Calculated properties

- BaY2S3 [No. 164]: DFT-r2SCAN volume of the unit cell (Z = 1) 145.1 Å³, volume per atom 24.19 Å³
- CaTiNiAs2 [I-4m2]: DFT-PBEsol volume of the conventional unit cell 182.8 Å³, number of atoms in the cell 10
- B2 MgY [No. 221]: DFT (LDA) unit cell volume (2 atoms) 50.88 Å³
- calcium tungstate [No. 13]: DFT-HSE06 unit cell volume 155.3 Å³, number of formula units Z 2
- LuScV3O8 [Cm]: DFT-r2SCAN unit cell volume 292.8 Å³, number of formula units Z 2
- Zr2HfRh3 [No. 71]: DFT-r2SCAN volume of the conventional unit cell 214.3 Å³, number of atoms in the cell 12
- Y2O2(O2) [No. 12]: r²SCAN+rVV10 unit-cell volume (Z = 2) 152.8 Å³, volume per atom 12.73 Å³
- indium monotelluride [No. 194]: PET-MAD-S 1.6+D3(BJ) (machine-learned potential) volume of the conventional unit cell (Z = 4) 283.4 Å³
- ZnCdSb2P2 [No. 1]: DFT-PBEsol unit-cell volume 143.7 Å³, number of atoms in the cell 6, volume per atom 23.95 Å³
- Ba2TiSnSe6 [No. 225]: DFT (LDA) unit cell volume 1060 Å³, number of formula units Z 4
- wurtzite-derived Zn3MoN4: DFT-r2SCAN unit cell volume 193.5 Å³, number of atoms in the cell 16, volume per atom 12.10 Å³
- Co2Pd2PtMn4 [No. 12]: MACE-MPA-0 (machine-learned potential) conventional cell volume (Z = 2) 248.9 Å³
- B2NAs [No. 187]: rev-vdW-DF2 unit cell volume (Z = 1) 53.47 Å³
- Cs4Ni3IrO8 [No. 12]: DFT-r2SCAN conventional cell volume 653.8 Å³, number of formula units Z 2
- La8Sb3I8 [P-3m1]: DFT-r2SCAN unit-cell volume (19 atoms) 793.2 Å³
- RbK2BiI6 [No. 146]: r²SCAN+rVV10 unit cell volume (hexagonal axes, Z = 3) 1441 Å³